Na4Cs4Sb(001) slab (space group I4/m, No. 87) by DFT (r2SCAN) (remark: perhaps lowered by a distortion) => E_surf 0.1 J/m2
MoZnTeO6 (space group P21212, No. 18), O interstitial by r2SCAN+rVV10 with HSE06 band edges => ZPL energy for electron capture by the -1 charge state 2.19 eV, reorganization energy for electron capture by the q = -1 defect 1.68 eV, avg. phonon energy (e⁻ capture at q = -1) 50 meV, Huang–Rhys factor S (lower bound, electron capture, q = -1) 33.6, classical electron capture barrier ΔEb (initial charge -1) 0.04 eV
beta-ZrSi (space group Cmcm) by DFT (r2SCAN) => ⟨q_Bader⟩(Zr) 1.32 e, ⟨q_Bader⟩(Si) -1.32 e
BePt2Fe (space group P4/mmm, No. 123) by DFT (r2SCAN) => μ0M 0.83 T, Fermi-level spin polarization -32 %
ZnMg2Te3 (space group Cc, No. 9) by an independent-particle absorption spectrum (r2SCAN, shifted to HSE06's gap) => calculated absorption onset relative to the band gap 0.04 eV, birefringence Δn at 589 nm 0.012, index of refraction n for 589 nm light 2.59
AuPdLa6 (space group I4/mmm, No. 139) by DFT (r2SCAN) => shortest La–Au bond length 3.21 Å, shortest La–Pd bond length 3.21 Å, smallest lanthanum–lanthanum separation d_min 3.38 Å
C14H16N2O2 (space group C2/c) by r2SCAN+rVV10 => electric field gradient Vzz at O 17.0 ×10²¹ V/m², O quadrupolar asymmetry parameter ηQ 0.78, absolute value of the nuclear quadrupole coupling constant of oxygen 10.5 MHz, highest NQR transition frequency for O 2.89 MHz, electric field gradient Vzz at N -8.68 ×10²¹ V/m², N quadrupolar asymmetry parameter ηQ 0.22
Pt3Ta (space group I4/mmm, No. 139) by DFT (r2SCAN) => calculated band gap 0.0 eV
Y2CuS2O14Te2 (space group P-1, No. 2), at 300 K by DFT (r2SCAN) => κL 2.4 W m-1 K-1, isotopically pure lattice thermal conductivity 2.4 W m-1 K-1, κL at 100 nm grain size 1.9 W m-1 K-1, phonon thermal diffusivity 1.1 mm²/s, volumetric heat capacity at constant volume 2.20 MJ/(m³ K), heat-capacity-weighted anharmonic phonon linewidth as a percentage of frequency 2.4
Ni2CuCa3N3 (space group Cccm, No. 66), double counting: fixed, bands: r2scan, kelvin: 600 by r2SCAN+DMFT at 600 K with a fixed double counting, paramagnetic => band gap of the paramagnetic state from DMFT 0.0 eV, maximum persistent local moment μ_loc (one Cartesian component, paramagnetic DMFT) 0.47 μ_B, largest DMFT instantaneous on-site magnetic moment (z component) 1.06 μ_B
C28H28N2NiO2S4 (space group P-1, No. 2) by r2SCAN+rVV10 => ΔHf -0.1 eV per atom
HSi2O3F3 (space group P3, No. 143) by DFT (r2SCAN) => calculated band gap 7.0 eV
SnP2 (space group Pa-3) by DFT (PBEsol) => incompressibility 76 GPa
cubic spinel cadmium indate by DFT (r2SCAN) => Frohlich constant for electrons 0.889, e⁻ polaron binding energy 56 meV, conduction-band polaron mass 0.24 m_0, valence-band Fröhlich constant 4.68, polaron binding energy Ep (holes) 312 meV, polaron mass for holes 33 m_0
VTi4SiSb2 (space group I4/mcm, No. 140) by DFT (r2SCAN) => modulus of the V atomic spin moment with SO coupling 1.41 μ_B
BaZn2Ga (space group Amm2) by DFT (r2SCAN) => elastic stiffness constant C44 13.6 GPa, elastic stiffness constant C55 13.3 GPa, elastic stiffness constant C66 34.0 GPa
Cs5AgI4 (space group I4/mmm) by PBEsol+D3(BJ) => volume per atom 51 Å³ per atom
Ni4Zr3Sb2As2 (space group I-42m, No. 121) by r2SCAN+SOC (remark: The undoped crystal's own electrons and holes change the coefficient by 10 μV/K or more up to 10¹⁸ per cm³ at 600 K and up to 10²⁰ at 900 K, and the second set's often at heavier doping and lower temperature too. Those values, of which some even have their sign reversed, hang on the gap, and on giving electrons and holes the same relaxation time. r2SCAN usually makes a gap too narrow. HSE06 gives these bands a gap of 0.75 eV) => thermoelectric power of the undoped crystal at 300 K -372 uV/K, thermoelectric power of the undoped crystal at 600 K -168 uV/K, thermoelectric power of the undoped crystal at 900 K -178 uV/K
ordered Os4Al0.5Ga0.5 (space group P4/m, No. 83), 1 + 1 superlattice by DFT (PBEsol) => mean density of states in a window of roughly ±0.4 eV centred on EF 0.945 states/eV per atom
RhZn (space group Pm-3m) by DFT (r2SCAN) => ⟨q_Bader⟩(Rh) -0.47 e, ⟨q_Bader⟩(Zn) 0.47 e
IrMnB (space group P-62m, No. 189) by DFT (r2SCAN) => ρ 12.52 g/cm3, energy relative to competing phases 66 meV per atom, cohesion energy 5.89 eV per atom, electronic DOS g(EF) 0.39 per eV per atom
Cd4Cu7As (space group Pnnm, No. 58) by DFT (r2SCAN) => color coordinate L* 85, CIELAB a* (+ red, − green) 0.00, b* coordinate in CIELAB colour space 2, CIELAB chroma C* 2
MoCrRuPt (space group Pmmm) by DFT (r2SCAN) => μ0M 0.34 T, Fermi-level spin polarization -42 %
La6CS5 (space group C2/m, No. 12) by DFT (r2SCAN) => elastic stiffness constant C44 64.1 GPa, elastic stiffness constant C55 65.1 GPa, elastic stiffness constant C66 48.9 GPa, elastic stiffness constant C15 -23.4 GPa, elastic stiffness constant C25 23.8 GPa, elastic stiffness constant C35 0.3 GPa